Computed values

triclinic As2K8O (P-1) by r2SCAN+rVV10 -> unit cell volume (11 atoms) 407.0 Å³
CdGeP2 chalcopyrite by HSEsol -> unit cell volume (16 atoms) 350.1 Å³, volume per atom 21.88 Å³
Ru4Au5 (I4/mmm) by SevenNet-l3i5 (machine-learned potential) -> unit cell volume (Z = 2) 299.9 Å³
orthorhombic O4SnTi (Cmmm) by rigid-ion Morse (force field) -> unit cell volume 134.4 Å³, number of atoms in the cell 12